r2SCAN meta-GGA run on Zr3Ir2PtZn3 [No. 189] finished: λ_dip (reflectance) = 630 nm, reflectance R(λ_dip) = 46 %
r2SCAN meta-GGA run on Mg4PtSi2 [No. 166] finished: λ_dip (reflectance) = 630 nm, reflectance R(λ_dip) = 36 %
r2SCAN meta-GGA run on Mg8Au2Ga3 [Cmmm] finished: λ_dip (reflectance) = 420 nm, reflectance R(λ_dip) = 62 %
r2SCAN meta-GGA run on FeCo [Imma] finished: λ_dip (reflectance) = 480 nm, reflectance R(λ_dip) = 49 %
r2SCAN meta-GGA run on Li3ZnGa [P21/m] finished: λ_dip (reflectance) = 600 nm, reflectance R(λ_dip) = 41 %
r2SCAN meta-GGA run on Mg3Pd2AgIn3 [No. 189] finished: λ_dip (reflectance) = 570 nm, reflectance R(λ_dip) = 58 %
r2SCAN meta-GGA run on CaRu4B4 [No. 86] finished: λ_dip (reflectance) = 660 nm, reflectance R(λ_dip) = 46 %
r2SCAN meta-GGA run on LaMgIr4 [No. 216] finished: λ_dip (reflectance) = 530 nm, reflectance R(λ_dip) = 62 %
r2SCAN meta-GGA run on Mg3Ni2Cu [No. 65] finished: λ_dip (reflectance) = 560 nm, reflectance R(λ_dip) = 56 %
r2SCAN meta-GGA run on Sc2TiNi2 [Immm] finished: λ_dip (reflectance) = 510 nm, reflectance R(λ_dip) = 49 %
r2SCAN meta-GGA run on ScCu2As2 [No. 164] finished: λ_dip (reflectance) = 520 nm, reflectance R(λ_dip) = 31 %
r2SCAN meta-GGA run on BaCaAu2 [No. 123] finished: λ_dip (reflectance) = 500 nm, reflectance R(λ_dip) = 23 %
r2SCAN meta-GGA run on Y3Al4Sn2 [No. 12] finished: λ_dip (reflectance) = 430 nm, reflectance R(λ_dip) = 50 %
r2SCAN meta-GGA run on Zr4AuC2P [No. 187] finished: λ_dip (reflectance) = 630 nm, reflectance R(λ_dip) = 29 %
r2SCAN meta-GGA run on Y5ScAu6 [No. 71] finished: λ_dip (reflectance) = 440 nm, reflectance R(λ_dip) = 29 %
r2SCAN meta-GGA run on Ca2HfTaAs4 [No. 10] finished: λ_dip (reflectance) = 460 nm, reflectance R(λ_dip) = 31 %